| crystal | space group | case | method | result | lab value |
|---|---|---|---|---|---|
| ReC2 | P6_3/mmc, hexagonal | - | r2SCAN+SOC | density of states within about 0.2 eV of the Fermi level 0.376 states/eV per atom | - |
| LiAgIn2Te4 | P222_1, orthorhombic | - | hybrid DFT (HSE06) | calculated band gap 1.57 eV | - |
| Li2Ni3Al7 | P-3m1 | - | DFT (PBE) | volume 13.1 Å³ per atom | - |
| CsTaF6 | R-3, rhombohedral | - | DFT (r2SCAN) | calculated least direct gap 7.20 eV | - |
| Li2CaCu3 | P6/mmm | (10-10) surface | DFT (r2SCAN) | surface energy 0.67 J/m² | - |
| Cs2HgF4 | I4/mmm | - | DFT (r2SCAN) | energy of formation -2.42 eV per atom | - |
| 3C-SiC | F-43m | +3% biaxial strain in the (110) plane, other dimensions held | revPBE+D3 | hole mass (harmonic mean over directions) 0.498 m_e; energy relative to the unstrained cell 32.61 meV/atom; mean in-plane stress, positive in tension 15.47 GPa | unstrained SiC (3C, F-43m): hole mass = 0.45 m_e |
| BaSi3P2S4 | C2/c | - | r2SCAN+rVV10 | energy of formation -0.93 eV per atom | - |
| LiMn2O3 | Immm, orthorhombic | transition: Néel | r2SCAN disordered spins, mean field | mean-field Néel temperature from disordered spins 786 K | - |
| MnF2 | I4/mcm | - | DFT (PBE) | density 4.26 g/cm³; energy above competing phases 68 meV/atom; cohesive energy 4.34 eV/atom | MnF2 (P42/mnm): density = 3.98 g/cm³ (single crystal), cohesive energy = 294.8 kcal/mol |
| PbPtF6 | R-3, rhombohedral | - | optB86b-vdW | volume 13.3 Å³ per atom | - |
| SrGeN2 | I-42d | - | DFT (r2SCAN) | density 5.45 g/cm³; energy above competing phases 23 meV/atom; cohesive energy 4.52 eV/atom | - |